DFT results

compound, symmetry, method, result
LaLuSbBi, R3m, MACE-MPA-0 (machine-learned potential), "volume of the conventional unit cell (hexagonal axes, Z = 3) 389.9 Å³"
YCo3AlSi (yttrium cobalt aluminum silicide), P6/mmm, MACE-MPA-0 (machine-learned potential), unit cell volume 171.9 Å³; number of atoms in the cell 12; volume per atom 14.33 Å³